Simulation summary

rev-vdW-DF2 run on Ba2Ag4Ga3Al (space group C222), cadmium on the silver site (Cd(Ag)) (site 1 of 3), 1 in 12 (remark: doubtful: it includes the strain energy of another functional's geometry) finished: substitution energy = -0.18 eV
DFT (r2SCAN) run on 6H-silicon carbide (space group P6_3mc), tellurium on the silicon site (Te(Si)) (site 1 of 3), 1 in 24 finished: substitution energy = 7.89 eV